crystal, space group, case, theory, remark, result
triclinic Be1 Cu2 S1 Se3 Sn1, P1, -, DFT-PBEsol, -, "Voigt–Reuss–Hill shear modulus 31.35 GPa; E_Hill 82.31 GPa; max. Γ phonon freq. (computed cell) 507.2 cm^-1; energy of mixing ΔE_mix (reference states: BeCu2SnSe4 and BeCu2SnS4, both in space group I-4) 2.536 meV/atom; Poisson's ratio ν_H in the Hill approximation 0.313; polycrystalline longitudinal sound velocity 4.630 km/s"
tetragonal Au1 Ca4 Cu1, I422, -, PET-MAD-S 1.6 (machine-learned potential), -, Voigt–Reuss–Hill shear modulus 15.87 GPa; E_Hill 41.17 GPa; second-order elastic constant C11 60.99 GPa; second-order elastic constant C12 23.32 GPa; second-order elastic constant C13 20.71 GPa; second-order elastic constant C33 53.78 GPa
tetragonal Lu2 O2 Sc1, I4/mmm, lattice parameters set to Lu2BiO2 values, SevenNet-0 (machine-learned potential), "doubtful: a control may not isolate what it is meant to, or may not be quite as described", Voigt–Reuss–Hill shear modulus 20.94 GPa; E_Hill 51.24 GPa
trigonal Cd3 Hg3 S2 Te4, P3m1, -, Stillinger-Weber (force field), -, Voigt–Reuss–Hill shear modulus 19.82 GPa; E_Hill 52.29 GPa; second-order elastic constant C11 75.57 GPa; second-order elastic constant C12 35.82 GPa; second-order elastic constant C13 32.44 GPa; second-order elastic constant C33 81.13 GPa
orthorhombic Cd2 Mg1 S2 Te1, Imm2, -, DFT-PBEsol, -, Voigt–Reuss–Hill shear modulus 15.17 GPa; E_Hill 41.43 GPa; Poisson's ratio ν_H in the Hill approximation 0.365; polycrystalline longitudinal sound velocity 3.982 km/s; transverse sound velocity v_t of the polycrystalline aggregate 1.833 km/s
trigonal Al1 Ni1 Ru1, P3m1, -, DFT-r2SCAN, doubtful, Voigt–Reuss–Hill shear modulus 99.78 GPa; E_Hill 254.7 GPa; second-order elastic constant C11 338.6 GPa; second-order elastic constant C12 128.9 GPa; second-order elastic constant C13 100.6 GPa; second-order elastic constant C33 368.0 GPa
RuRh3Al4, P4/mmm, -, MACE-MPA-0 (machine-learned potential), -, Voigt–Reuss–Hill shear modulus 120.8 GPa; E_Hill 302.4 GPa; second-order elastic constant C11 359.0 GPa; second-order elastic constant C12 127.1 GPa; second-order elastic constant C13 121.0 GPa; second-order elastic constant C33 370.6 GPa
tetragonal Al1 Ge1 Mg6, P4/mmm, -, PET-OMat-S (machine-learned potential), -, Voigt–Reuss–Hill shear modulus 19.90 GPa; E_Hill 51.45 GPa; second-order elastic constant C11 66.38 GPa; second-order elastic constant C12 31.55 GPa; second-order elastic constant C13 27.89 GPa; second-order elastic constant C33 65.13 GPa